First-principles data

Calculations on Cs2TiBr6 in Fm-3m with r²SCANh yield a unit cell volume (Z = 4) of 1258 Å³. With DFT-HSE06, we obtain for MgAs$_{2}$O$_{6}$ in #162 a unit cell volume (Z = 1) of 89.37 Å³. With DFT-r2SCAN, we obtain for CuSnAl in #46 a unit cell volume (Z = 4) of 207.2 Å³ and a volume per atom of 17.26 Å³. With optB88-vdW, we obtain for Cd$_{4}$Te$_{3}$Se in #215 a unit cell volume of 278.7 Å³, a number of formula units Z of 1 and a volume per atom of 34.84 Å³. With r²SCAN+rVV10, we obtain for SnGeSe2 in Pm a unit cell volume of 408.5 Å³ and a number of formula units Z of 4. With DFT-HSE06, we obtain for Nb8Re in I4/mmm a unit cell volume (18 atoms) of 312.6 Å³ and a volume per atom of 17.37 Å³. With DFT-PBEsol, we obtain for Ta$_{3}$Zr$_{2}$ in #166 a unit cell volume (hexagonal axes) of 286.8 Å³, a number of atoms in the cell of 15 and a volume per atom of 19.12 Å³. With DFT-r2SCAN, we obtain for silver(I) tellurite in #14 a unit cell volume of 367.0 Å³, a number of atoms in the cell of 24 and a volume per atom of 15.29 Å³. With CHGNet 0.3.0 (machine-learned potential), we obtain for CoMn2NbO6 in P1 a unit cell volume (10 atoms) of 115.4 Å³. With EAM (force field), we obtain for NiAgAl3 in R3m a unit cell volume (hexagonal axes) of 235.9 Å³, a number of atoms in the cell of 15 and a volume per atom of 15.73 Å³. With DFT-r2SCAN, we obtain for ScCu4Al6Si2 in Immm a unit cell volume (Z = 2) of 374.9 Å³ and a volume per atom of 14.42 Å³. With GFN1-xTB (tight binding), we obtain for Ga$_{5}$As$_{4}$Sb in #8 a unit cell volume of 500.1 Å³ and a number of formula units Z of 2. Calculations on BiLiO$_{2}$ in #11 with r²SCAN+D3(BJ) yield a unit cell volume (8 atoms) of 113.2 Å³ and a volume per atom of 14.16 Å³. Calculations on Ga$_{2}$TeS in #123 with DFT-r2SCAN yield a unit cell volume of 86.98 Å³ and a number of formula units Z of 1. Calculations on SnGe in P2/c with GFN1-xTB (tight binding) yield a unit cell volume of 81.20 Å³ and a number of atoms in the cell of 4. Calculations on Sr2Ru2O7 in Fd-3m with DFT-r2SCAN yield a unit cell volume (Z = 8) of 1138 Å³. With DFT-r2SCAN, we obtain for C15 HfZn2 in Fd-3m a unit cell volume of 386.1 Å³, a number of formula units Z of 8 and a volume per atom of 16.09 Å³. Calculations on NiCoSi$_{4}$ in #123 with GFN1-xTB (tight binding) yield a unit cell volume of 84.91 Å³, a number of formula units Z of 1 and a volume per atom of 14.15 Å³. Calculations on Ba5Ga6H2 in P-3c1 with DFT-r2SCAN yield a unit cell volume (26 atoms) of 758.7 Å³. With r²SCAN+rVV10, we obtain for Zn$_{17}$MgP$_{4}$Se$_{4}$S$_{8}$ in #111 a unit cell volume of 670.1 Å³ and a number of formula units Z of 1. Calculations on BiAgO$_{2}$ in #12 with DFT-r2SCAN yield a unit cell volume of 295.4 Å³, a number of formula units Z of 4 and a volume per atom of 18.46 Å³. With PET-MAD-S 1.6 (machine-learned potential), we obtain for Al$_{3}$InP$_{4}$ in #156 a unit cell volume of 174.3 Å³ and a number of formula units Z of 1. Calculations on KBa3(N3)Te3 in P2/m with DFT-r2SCAN yield a unit cell volume (10 atoms) of 347.3 Å³ and a volume per atom of 34.73 Å³. Calculations on Na$_{6}$AsBi in #187 with SevenNet-0 (machine-learned potential) yield a unit cell volume (8 atoms) of 231.1 Å³.